Computed values

## PdPtAgBi (No. 216)
DFT (r2SCAN) results
energy above the ground-state hull: 86 meV per atom
crystal binding energy relative to isolated atoms: 3.84 eV atom⁻¹
D(E_F): 0.43 per eV per atom
bare Sommerfeld coefficient: 4.08 mJ/(mol K²)
crystal density: 14.01 g/cm^3
DFT+SOC formation energy: -0.021 eV atom⁻¹

## PdPtCuIn (No. 119)
DFT (r2SCAN) results
energy above the ground-state hull: 0.0 meV per atom
crystal binding energy relative to isolated atoms: 4.47 eV atom⁻¹
D(E_F): 0.23 per eV per atom
bare Sommerfeld coefficient: 2.16 mJ/(mol K²)
crystal density: 13 g/cm^3
DFT+SOC formation energy: -0.433 eV atom⁻¹

## Hf2NbCo (No. 123)
DFT (r2SCAN) results
energy above the ground-state hull: 72 meV per atom
crystal binding energy relative to isolated atoms: 6.10 eV atom⁻¹
D(E_F): 0.78 per eV per atom
bare Sommerfeld coefficient: 7.36 mJ/(mol K²)
crystal density: 11.73 g/cm^3
DFT+SOC formation energy: -0.141 eV atom⁻¹

## ZrCuAl (Imm2)
DFT (r2SCAN) results
energy above the ground-state hull: 48 meV per atom
crystal binding energy relative to isolated atoms: 4.82 eV atom⁻¹
D(E_F): 0.57 per eV per atom
bare Sommerfeld coefficient: 4.05 mJ/(mol K²)
crystal density: 6.00 g/cm^3

## ThRh2 (No. 194)
DFT (r2SCAN) results
energy above the ground-state hull: 16 meV per atom
crystal binding energy relative to isolated atoms: 6.44 eV atom⁻¹
D(E_F): 0.23 per eV per atom
bare Sommerfeld coefficient: 1.62 mJ/(mol K²)
crystal density: 12.8 g/cm^3
DFT+SOC formation energy: -0.858 eV atom⁻¹

## double perovskite Sr2YbIrO6
DFT (r2SCAN) results
energy above the ground-state hull: 0.0 meV per atom
crystal binding energy relative to isolated atoms: 5.50 eV atom⁻¹
D(E_F): 0.25 per eV per atom
bare Sommerfeld coefficient: 5.8 mJ/(mol K²)
crystal density: 7.84 g/cm^3
DFT+SOC formation energy: -2.549 eV atom⁻¹

## Ag5In (No. 12)
DFT (r2SCAN) results
energy above the ground-state hull: 0.0 meV per atom
crystal binding energy relative to isolated atoms: 2.83 eV atom⁻¹
D(E_F): 0.28 per eV per atom
bare Sommerfeld coefficient: 3.90 mJ/(mol K²)
crystal density: 10.07 g/cm^3

## Rb3GaCr2Cl9 (No. 164)
r²SCAN+U+rVV10 results
energy above the ground-state hull: 55 meV per atom
D(E_F): 0.10 per eV per atom
bare Sommerfeld coefficient: 3.6 mJ/(mol K²)
crystal density: 3.34 g/cm^3

## Pd4Au5Zn (No. 123)
DFT (r2SCAN) results
energy above the ground-state hull: 80 meV per atom
crystal binding energy relative to isolated atoms: 3.64 eV atom⁻¹
D(E_F): 0.43 per eV per atom
bare Sommerfeld coefficient: 10.1 mJ/(mol K²)
crystal density: 15.28 g/cm^3
DFT+SOC formation energy: -0.151 eV atom⁻¹

## Ti6CoCu (No. 139)
DFT (r2SCAN) results
energy above the ground-state hull: 53 meV per atom
crystal binding energy relative to isolated atoms: 4.68 eV atom⁻¹
D(E_F): 0.75 per eV per atom
bare Sommerfeld coefficient: 14.16 mJ/(mol K²)
crystal density: 5.50 g/cm^3

## Zr3Pd2PtGa3 (P-6)
DFT (r2SCAN) results
energy above the ground-state hull: 4 meV per atom
crystal binding energy relative to isolated atoms: 5.28 eV atom⁻¹
D(E_F): 0.40 per eV per atom
bare Sommerfeld coefficient: 8.37 mJ/(mol K²)
crystal density: 9.42 g/cm^3
DFT+SOC formation energy: -0.899 eV atom⁻¹

## TiCoB3 (No. 63)
DFT (r2SCAN) results
energy above the ground-state hull: 34 meV per atom
crystal binding energy relative to isolated atoms: 6.35 eV atom⁻¹
D(E_F): 0.18 per eV per atom
bare Sommerfeld coefficient: 2.10 mJ/(mol K²)
crystal density: 5.66 g/cm^3